DFT results

compound  space group  theory  result
Mg$_{2}$S$_{2}$Te$_{3}$Zn$_{3}$  No. 160  DFT (PBEsol)  unit cell volume (hexagonal axes, 30 atoms) 781.1 Å³
monoclinic KClO3  P21/m  rev-vdW-DF2  unit cell volume 171.2 Å³; number of formula units Z 2; volume per atom 17.12 Å³
HfPd$_{2}$Pt  No. 63  DFT (r2SCAN)  unit cell volume (16 atoms) 254.4 Å³
AsCr$_{2}$O$_{6}$  No. 12  DFT (r2SCAN)  unit cell volume (Z = 4) 340.6 Å³
Al$_{5}$As$_{2}$Ga$_{2}$Sb$_{5}$  No. 160  PET-OMat-S (machine-learned potential)  unit cell volume (hexagonal axes) 1185 Å³; number of formula units Z 3
Si3Ge2Sn  P3m1  DFT (PBEsol)  unit cell volume 276.9 Å³; number of formula units Z 2
RhSbTb  No. 62  DFT (r2SCAN)  unit cell volume 255.0 Å³; number of formula units Z 4
SrLaAl  P2/m  DFT (r2SCAN)  unit cell volume 2637 Å³; number of formula units Z 24; volume per atom 36.63 Å³
Zn2P2Se6  R-3  r²SCAN+rVV10  unit cell volume (hexagonal axes) 683.1 Å³; number of atoms in the cell 30
GaMg$_{4}$Pb  No. 227  DFT (PBEsol)  unit cell volume (96 atoms) 2340 Å³
SeTeZn$_{2}$  No. 156  DFT (PBEsol)  unit cell volume (12 atoms) 301.3 Å³
InGa2PAs2  Cm  DFT (LDA)  unit cell volume 273.3 Å³; number of formula units Z 2